DFT results

## PtRhP (F-43m)
r²SCAN results
unit cell volume (Z = 4): 175.4 Å³

## Rb3K2AgSb2 (R-3m)
MACE-MPA-0 (machine-learned potential) results
volume of the unit cell (hexagonal axes): 957.2 Å³
number of formula units Z: 3

## FeB-type PtY
r²SCAN results
unit cell volume (8 atoms): 176.5 Å³

## Pb11SnAg2Ni6 (Pm)
PBEsol results
unit cell volume (Z = 1): 436.8 Å³

## KVSe2 (C2/c)
PBEsol results
conventional cell volume (Z = 4): 436.2 Å³

## GaPd3Sr2Ge4 (P-4m2)
r²SCAN results
cell volume V: 199.5 Å³
number of formula units Z: 1

## AgBr3 (R-3m)
optB88-vdW results
volume of the conventional unit cell (hexagonal axes, 12 atoms): 376.9 Å³

## SnCu2Y (Fm-3m)
PBEsol results
cell volume: 279.1 Å³
number of atoms in the cell: 16